Calculations on Ni2LaSi2N (space group I4/mmm) with r2SCAN yield a cell volume V (12 atoms) of 172.6 Å³ and a volume per atom of 14.38 Å³.
With r2SCAN, we obtain for SnTaHf6 (space group Pm-3) a unit cell volume (8 atoms) of 172.1 Å³ and a volume per atom of 21.51 Å³.
Calculations on Mo3Co3C (space group Fd-3m) with r2SCAN yield a conventional cell volume (112 atoms) of 1351 Å³ and a volume per atom of 12.06 Å³.
Calculations on ZnErCsSe3 (space group Cmcm) with PBE0 yield a cell volume V of 728.4 Å³ and a number of atoms in the cell of 24.
Calculations on Na2SrCeTe4 (space group P2/m) with r²SCAN+rVV10 yield a unit cell volume (8 atoms) of 267.4 Å³ and a volume per atom of 33.43 Å³.
Calculations on CrBeBO4 (space group C2/m) with PBE yield a cell volume V (28 atoms) of 224.0 Å³.
With r2SCAN, we obtain for Y2ZnPbBi (space group P63/mmc) a unit cell volume of 542.6 Å³ and a number of atoms in the cell of 20.
With PBEsol, we obtain for CdSe (space group P42/mnm) a volume of the conventional unit cell (Z = 4) of 236.0 Å³.
With PBE, we obtain for Ni3Ti4P8 (space group P-4m2) a unit-cell volume (Z = 1) of 204.4 Å³.
Calculations on AlFe2 (space group Pnma) with r2SCAN yield a unit cell volume (Z = 4) of 148.9 Å³.
Calculations on In3PSb2 (space group Cmmm) with PBE (remark: doubtful: the cell's symmetry or starting geometry may have kept it from a lower structure) yield a volume of the unit cell (Z = 4) of 640.0 Å³.
With AM05, we obtain for La3Sn (space group I4/mmm) a cell volume V of 243.0 Å³, a number of atoms in the cell of 8 and a volume per atom of 30.37 Å³.